Calculated properties

Crystal; Space group; Theory; Result
Sr3Cu4Au2; C2/m; r²SCAN; "energy above the hull (EAH) 61 meV per atom; E_coh per atom 3.42 eV/atom; total DOS at the Fermi energy 0.35 per eV per atom; Sommerfeld constant without mass enhancement 7.47 mJ/(mol K²); theoretical density 7.25 g cm⁻³; formation enthalpy with spin-orbit coupling -0.338 eV/atom"
MnCo7; P-6m2; PBEsol+DMFT; linear specific heat coefficient γ 87.44 mJ/(mol K²)